First-principles data

hexagonal Mn₅Ge₃ [P6₃/mcm, hexagonal]; r2SCAN+DMFT at 600 K with a fixed double counting, paramagnetic, with an assumed rate for phonons; electrical resistivity at 600 K from dynamical mean-field theory 199 uOhm cm; paramagnetic DMFT Seebeck coefficient at 600 K -4 uV/K